Computed values

When Cl2Co2O3Se (No. 11) is calculated with r2SCAN+U+rVV10, the field gradient Vzz (Se) is -35.1 ×10²¹ V/m² and the field gradient's asymmetry (Se) is 0.06.
We ran r2SCAN+U on Al4Fe2O18Si5 (No. 66) and found that its mean field temperature is 2.4 K, its Curie Weiss temperature is -2.6 K, its magnon bandwidth is 0.32 meV, its fastest magnon speed is 0.22 km/s and its slowest magnon speed is 0.02 km/s.
We ran r2SCAN+rVV10+SOC on InGaAl2N4 (R3m) and found that its formation energy is -0.95 eV/atom.
When Al5Co4Ru (No. 123) is calculated with r2SCAN, the plasma frequency is 3.74 eV, the rms Fermi velocity is 5.17 ×10⁵ m/s, the resistivity times mean free path is 19.5 ×10⁻¹⁶ Ω m², the lowest plasma frequency is 3.28 eV, the highest plasma frequency is 3.95 eV and the resistivity times mean free path along best axis is 17.1 ×10⁻¹⁶ Ω m².
We ran r2SCAN with spin–orbit coupling on kesterite Cu2Se4SnZn (No. 82) (remark: The undoped crystal's own electrons and holes change the coefficient by 10 μV/K or more up to 10¹⁹ per cm³ at 300 K, up to 10²⁰ at 600 K and up to 10²⁰ at 900 K, and the second set's often at heavier doping and lower temperature too. Those values, of which some even have their sign reversed, hang on the gap, and on giving electrons and holes the same relaxation time. r2SCAN usually makes a gap too narrow. HSE06 gives these bands a gap of 0.75 eV) and found that its undoped Seebeck coefficient with scattering by density of states (300 K) is -53 μV/K, its undoped Seebeck coefficient with scattering by density of states (600 K) is -26 μV/K and its undoped Seebeck coefficient with scattering by density of states (900 K) is -17 μV/K.
When AuLa3Ni (No. 12) is calculated with r2SCAN, the net spin moment (with spin-orbit coupling) is 0.61 μB per formula unit.
We ran r2SCAN on KCm2F8 (No. 12) and found that its electrons per atom (filled shells, F 2p) is 5.5 and its band centre from the Fermi level (filled shells, F 2p) is -2.82 eV.
When Sc6PdSb2 (P-62m) is calculated with r2SCAN, the resistivity times mean free path along worst axis is 51.2 ×10⁻¹⁶ Ω m² and the spin polarisation of current is 50 %.
We ran r2SCAN on the (121) surface of GdGaO3 (Pnma) and found that its surface energy is 1.37 J/m2.
When C20H32Ag2N6O6P2 (P-1) is calculated with r2SCAN+rVV10 shifted to the HSE06 gap, the refractive index at long wavelengths is 1.76, the electronic permittivity is 3.10, the refractive index at 589 nm is 1.80, the birefringence at long wavelengths is 0.179, the birefringence at 589 nm is 0.203 and the Abbe number is 29.
When Sr3Ga4Sn4 (Immm) is calculated with r2SCAN, the states at Fermi level with spin-orbit coupling is 0.32 per eV per atom.
When K2Mg2O3 (No. 14) is calculated with r2SCAN, the calculated least direct gap is 3.72 eV.
When Al3PdPt (No. 156) is calculated with r2SCAN, the mean Bader charge (Pd) is -2.39 e, the mean Bader charge (Pt) is -3.46 e and the mean Bader charge (Al) is 1.95 e.
We ran r2SCAN on G-phase Mg6Ni16Si7 and found that its rms displacement along one axis at 0 K (Mg) is 0.055 Å, its rms displacement along one axis at 0 K (Ni) is 0.040 Å and its rms displacement along one axis at 0 K (Si) is 0.046 Å.
We ran HSE06 with spin–orbit coupling on the AlGaAs (Al fraction 0.3125)/Al0.375Ga0.625As0.8125P0.1875 heterojunction, coherently strained to (001)-oriented GaAs and found that its electron barrier from the first layer into the second is 0.0705 eV, its hole barrier from the first layer into the second is 0.0955 eV, its calculated first layer's gap is 1.72 eV and its calculated second layer's gap is 1.88 eV.
When wurtz-stannite Cu2HgS4Si is calculated with evGW0@r2SCAN, the calculated widest gap near the Fermi level is 1.032 eV and the calculated gap between filled and empty levels is 1.032 eV.
We ran r2SCAN on Ga2InLa5 (No. 140) and found that its electrons per atom (filled shells, In 5p) is 2.3, its band centre from the Fermi level (filled shells, In 5p) is -1.13 eV, its electrons per atom (filled shells, Ga 4s) is 1.2, its band centre from the Fermi level (filled shells, Ga 4s) is -5.83 eV, its electrons per atom (filled shells, Ga 4p) is 2.2 and its band centre from the Fermi level (filled shells, Ga 4p) is -1.30 eV.
We ran r2SCAN with HSE06 band edges on an oxygen vacancy in BaO3Zr (No. 167) (remark: further charges may be stable) and found that its zero phonon line (hole capture at charge +1) is 3.30 eV, its mean phonon energy (hole capture at charge +1) is 56 meV and its emission peak if radiative (hole capture at charge +1) is 2.42 eV.
When NaCl-type SeY is calculated with anisotropic Eliashberg theory in PBEsol, the superconducting temperature by anisotropic Eliashberg theory is 4.2 K. Measurements on SeY (Fm-3m) find a superconducting temperature of 4 K (single crystal).
We ran r2SCAN on LaMo2O8Rb (No. 126) and found that its field gradient Vzz (O) is 2.36 ×10²¹ V/m², its field gradient's asymmetry (O) is 0.75, its quadrupole coupling size (O) is 1.46 MHz and its highest NQR line (O) is 0.403 MHz.
When Cl5Cs2SW (No. 107) is calculated with r2SCAN+U+rVV10, the volume is 29.4 Å³/atom.
When SrLa3Mn3CrO12 (R3) is calculated with r2SCAN+U, the hole mass (in the ab plane) is 0.60 m_e and the hole mass (along c) is 1.7 m_e.
When Mn4FeGe3 (P-31m) is calculated with r2SCAN, the formation energy is -0.18 eV/atom.
We ran r2SCAN+rVV10 on amorphous Ga2O3-In2O3-SnO2 (37.4 mol% SnO2 and 22 mol% In2O3, balance Ga2O3) (remark: a learned potential made the glass; this method failed its lab check; its conductivities tend to be low) and found that its Allen-Feldman thermal conductivity (100 K) is 0.451 W/(m K), its Allen-Feldman thermal conductivity (150 K) is 0.603 W/(m K), its Allen-Feldman thermal conductivity (200 K) is 0.709 W/(m K), its Allen-Feldman thermal conductivity (250 K) is 0.783 W/(m K), its Allen-Feldman thermal conductivity (400 K) is 0.900 W/(m K) and its Allen-Feldman thermal conductivity (500 K) is 0.935 W/(m K).